Simulation summary

PBEsol predicts that cubic double perovskite barium zinc tungstate (ε$_{biax}$ = +1.2% in the (110) plane) has a ΔE vs. the undeformed cell of 2.984 meV per atom and a mean in-plane normal stress in the tension-positive convention of 2.969 GPa.
HSEsol predicts that Rb$_2$SnTe$_4$ (rubidium tin telluride) (P2$_1$/c, monoclinic) has a calculated band gap of 1.83 eV.
r2SCAN with spin–orbit coupling gives CsK3Au4 (R-3m) a spin-splitting energy ΔE (VB) of 0.00 meV, a valence-band spin-splitting coefficient α of 0.00 eV Å, a conduction-electron spin splitting of 0.00 meV and a linear spin-splitting coefficient of the conduction band of 0.00 eV Å.
r2SCAN predicts that Zr4Ru2In5 (P2/m) has a L* value of 79, an a* (CIELAB colour) of -1, a colour coordinate b* of 4 and a metric chroma C*$_{ab}$ of 4.
r2SCAN shifted to the HSE06 gap predicts that KFeP$_2$S$_7$ (C2, monoclinic) has a calculated onset energy in excess of the band gap E$_g$ of 0.12 eV, a direct optical absorption onset E$_{onset}$ at 10 μm⁻¹ of 2.59 eV, a coefficient of direct absorption for 589 nm light of 0.00 per μm and a theoretical maximum power conversion efficiency of a 0.5 μm thick solar cell from direct absorption of 16.5 %.
r2SCAN+rVV10 gives a film of Ir(111) on Bi$_2$O$_3$(010) (remark: this method failed a lab check: a work of adhesion's change between two substrates) a reversible work per unit area to separate the interface into two free surfaces of 1.07 J/m^2, a W$_{adh}$ (upper limit 2 × metal surface energy) of 1.07 J/m^2 and a contact angle of 129 degrees.
r2SCAN shifted to the HSE06 gap predicts that Na$_3$Zn$_2$AuO$_6$ (sodium zinc gold oxide) (C2/m, monoclinic) has a n(589 nm, E ⊥ ab) of 2.10, a n (E ∥ a, λ = 589 nm) of 2.35 and a refractive index along the b axis at 589 nm of 2.36.
r2SCAN predicts that intermetallic Fe$_4$IrGa (P4/mmm, tetragonal) has a magnetic moment of 1.94 μ_B/atom.